{"compound": "Ba6SbS2Cl3", "space_group": "C2/m", "method": "r2SCAN+rVV10", "states at Fermi level with spin-orbit coupling [per eV per atom]": 0.35}
{"compound": "tetragonal MgRuBi", "space_group": "P4/nmm, No. 129", "method": "r2SCAN", "states at Fermi level with spin-orbit coupling [per eV per atom]": 0.61}
{"compound": "tetragonal YPtAl3", "space_group": "I4mm, No. 107", "method": "r2SCAN", "states at Fermi level with spin-orbit coupling [per eV per atom]": 0.40, "cohesive energy with spin-orbit coupling [eV/atom]": 4.88}
{"compound": "ZrAsTe", "space_group": "Immm", "method": "r2SCAN", "states at Fermi level with spin-orbit coupling [per eV per atom]": 0.09}
{"compound": "cubic TaWFe4", "space_group": "F-43m, No. 216", "method": "r2SCAN", "states at Fermi level with spin-orbit coupling [per eV per atom]": 0.58, "cohesive energy with spin-orbit coupling [eV/atom]": 5.57}
{"compound": "hexagonal HfZrAu2Ga2", "space_group": "P-6m2, No. 187", "method": "r2SCAN", "states at Fermi level with spin-orbit coupling [per eV per atom]": 0.30}
{"compound": "Ca2NiPdSn4", "space_group": "Amm2", "method": "r2SCAN", "states at Fermi level with spin-orbit coupling [per eV per atom]": 0.33}
{"compound": "tetragonal La2Ag4Ga3Sn", "space_group": "P-4m2, No. 115", "method": "r2SCAN", "states at Fermi level with spin-orbit coupling [per eV per atom]": 0.51}
{"compound": "tetragonal Mg2Ir5InB2", "space_group": "P4/mbm, No. 127", "method": "r2SCAN", "states at Fermi level with spin-orbit coupling [per eV per atom]": 0.26}
{"compound": "Fe3Ir8", "space_group": "C2/m", "method": "r2SCAN", "states at Fermi level with spin-orbit coupling [per eV per atom]": 0.70, "cohesive energy with spin-orbit coupling [eV/atom]": 6.00}
{"compound": "orthorhombic Au2Zn3", "space_group": "Cmcm, No. 63", "method": "r2SCAN", "states at Fermi level with spin-orbit coupling [per eV per atom]": 0.23}
{"compound": "monoclinic Pd4Au3Zn2", "space_group": "C2/m, No. 12", "method": "r2SCAN", "states at Fermi level with spin-orbit coupling [per eV per atom]": 0.28}
{"compound": "cubic Ca2Pt6B", "space_group": "Fm-3m, No. 225", "method": "r2SCAN", "states at Fermi level with spin-orbit coupling [per eV per atom]": 0.45, "cohesive energy with spin-orbit coupling [eV/atom]": 5.34}
{"compound": "cubic HfZrCoNi", "space_group": "F-43m, No. 216", "method": "r2SCAN", "states at Fermi level with spin-orbit coupling [per eV per atom]": 0.75, "cohesive energy with spin-orbit coupling [eV/atom]": 5.54}
{"compound": "triclinic Ni4Rh7Ir", "space_group": "P-1, No. 2", "method": "r2SCAN", "states at Fermi level with spin-orbit coupling [per eV per atom]": 1.23, "cohesive energy with spin-orbit coupling [eV/atom]": 5.09}
{"compound": "orthorhombic TaNiRuRh", "space_group": "Pmmm, No. 47", "method": "r2SCAN", "states at Fermi level with spin-orbit coupling [per eV per atom]": 0.75, "cohesive energy with spin-orbit coupling [eV/atom]": 6.27}